Calculated properties

Ti$_{2}$Pt$_{2}$GeSi (space group Pmn2$_{1}$, #31) by SevenNet-0 (machine-learned potential) → cell volume 186.0 Å³, number of formula units Z 2, volume per atom 15.50 Å³
Y$_{3}$Cu$_{4}$Al$_{2}$ (space group C2/m, #12) by DFT-PBEsol → cell volume (18 atoms) 334.5 Å³
ScHfN$_{2}$ (space group C2/m, #12) by DFT-r2SCAN → cell volume (Z = 4) 183.0 Å³
In$_{4}$Ga$_{3}$N$_{2}$As$_{5}$ (space group R3m, #160) by DFT-PBEsol → cell volume (hexagonal axes) 937.5 Å³, number of formula units Z 3
SrCaLa (space group P-3m1) by DFT-r2SCAN → cell volume 546.6 Å³, number of formula units Z 4, volume per atom 45.55 Å³
K1 Rb2 Sc3 Te6 (space group Cm, #8) by DFT-PBEsol → cell volume 779.0 Å³, number of formula units Z 2, volume per atom 32.46 Å³
Zr$_{3}$Pt$_{2}$NiSi$_{3}$ (space group Imm2, #44) by DFT-r2SCAN → cell volume 325.2 Å³, number of formula units Z 2
Cd3In (space group Pm-3m) by DFT-PBE → cell volume (4 atoms) 96.23 Å³